compound, space group, theory, result
SnCe, I4_1/amd, PBEsol, unit cell volume 210.7 Å³; number of formula units Z 4
fluorite europium difluoride, -, BEEF-vdW, unit cell volume 211.3 Å³; number of formula units Z 4; volume per atom 17.61 Å³
Li2BaCaN2, P21/m, r2SCAN, unit cell volume 194.3 Å³; number of formula units Z 2; volume per atom 16.19 Å³
PuRb2Cl6, P-3m1, HSE06, unit cell volume (9 atoms) 288.3 Å³